Calculated properties

We ran r2SCAN on orthorhombic Ba4P2O (space group Cmce, #64) and found that its unit cell dimension a is 7.170 Å, its b is 16.62 Å, its c is 7.495 Å, its mass per unit volume is 4.663 g/cc, its mean nearest-neighbour (NN) spacing is 2.880 Å and its minimum first-shell coordination distance d_min of O is 2.610 Å.
When the (100) surface of Ga3AsTeSe2 (space group Cm) is calculated with r2SCAN+rVV10, the surface energy γ is 0.6 J m⁻².
We ran r2SCAN on FeAl2S4 (space group Fd-3m) and found that its mass per unit volume is 3.14 g/cc.
When the (10-11) T2-MgAl2C2 surface (space group P-3m1, #164) (top layer Al, then C) is calculated with r2SCAN, the change in distance of the outermost Al atoms from the slab midplane on relaxation is -0.18 Å.
We ran r2SCAN+rVV10 on a Ta5Si3(101)/ZnGeN2(010) stack (remark: this method failed a lab check: work of separation) and found that its interfacial work of separation is 2.98 J m⁻².
We ran r2SCAN on tetragonal YNi4Sn2 (space group I4/mcm, #140) and found that its formation enthalpy is -0.4 eV atom⁻¹.
We ran r2SCAN on hexagonal Ti3Ni3Ge2Si (space group P-62m, #189) and found that its site-resolved magnetic moment (Ti) is 0.04 μ_B and its site-resolved magnetic moment (Ni) is 0.05 μ_B.
When monoclinic Lu2C3N6 (space group C2/m, #12) is calculated with PBEsol, the bulk modulus B0 is 116 GPa.
When Pd4ZnAl3 (space group R-3m) is calculated with r2SCAN, the zz component of the Zn electric-field-gradient tensor in its principal axis system is 0.20 ×10²¹ V/m², the electric field gradient asymmetry η at the zinc nucleus is 0.00, the Zn quadrupolar coupling constant CQ (absolute value) is 0.590 MHz and the highest Zn NQR frequency is 0.177 MHz.
When trigonal Cd2SeTe (space group P3m1, #156) is calculated with MACE-MPA-0 (machine-learned potential), the G_VRH is 12.62 GPa, the Young's modulus (Voigt–Reuss–Hill average) is 33.90 GPa, the elastic constant C11 is 54.40 GPa, the elastic constant C12 is 29.98 GPa, the elastic constant C13 is 23.16 GPa and the elastic constant C33 is 62.48 GPa.
When monoclinic Ca4BiSbI2 (space group P2/m, #10) is calculated with r2SCAN+rVV10, the Sb quadrupolar coupling constant CQ (absolute value) is 67.6 MHz and the highest Sb NQR frequency is 20.2 MHz.
When rhombohedral TiCrC2 (space group R3m, #160) is calculated with LDA, the mean density of states in a window of roughly ±0.2 eV centred on EF is 0.083 states/eV per atom.
When tetragonal CrHfTiO6 (space group P42nm, #102) is calculated with r2SCAN+U, the electron effective mass for density of states calculations is 6.5 m_e, the 300 K effective density of conduction-band states NC is 4.2e+20 per cm³, the spacing of the two lowest conduction bands in the spin channel of the CBM is 0.00 eV, the energy separation to the opposite-spin conduction band minimum is 1.71 eV, the mh* is 1.9 m_e and the density of states effective mass of holes is 1.5 m_e.
We ran r2SCAN on a dilute solid solution of silicon in orthorhombic perovskite SrRuO3 (remark: it replaces Ru) and found that its enthalpy of solution at saturation is 1.83 eV and its solute misfit volume is -11.0 Å³ per solute atom.
When orthorhombic CaIrSn (space group Pnma, #62) is calculated with r2SCAN, the bulk modulus B0 is 98 GPa.
We ran HSE06 on monoclinic Ca3In2N4 (space group C2/c, #15) and found that its calculated smallest direct gap is 1.89 eV and its bandgap calculated with spin–orbit coupling (SOC) is 1.89 eV.